Simulation summary

Compound, Symmetry, Case, Theory, Remark, Result
orthorhombic La3SbS6, Cmc21, "sulfur self-interstitial, growth conditions giving the lowest defect formation energy", r2SCAN+rVV10 with HSE06 band edges, further charges may be stable, E_form at the VBM (q = 0) 0.55 eV
2H-MoS2, P63/mmc, "chlorine in an interstitial position, growth conditions giving the lowest defect formation energy", r2SCAN+rVV10 with HSE06 band edges, -, E_form at the VBM (q = +1) 3.41 eV; E_form at the VBM (q = -1) 4.48 eV
tetragonal CuSrTeF, P4/nmm, "fluorine-on-tellurium antisite, growth conditions giving the lowest defect formation energy", r2SCAN with HSE06 band edges, -, E_form at the VBM (q = +1) 1.63 eV; E_form at the VBM (q = 0) 2.85 eV; E_form at the VBM (q = -1) 3.23 eV; E_form at the VBM (q = -2) 5.55 eV; E_form at the VBM (q = -3) 8.02 eV
tetragonal CuSrSF, P4/nmm, "sulfur-on-fluorine antisite, growth conditions giving the lowest defect formation energy", r2SCAN with HSE06 band edges, further charges may be stable, E_form at the VBM (q = 0) 3.39 eV; E_form at the VBM (q = -1) 3.71 eV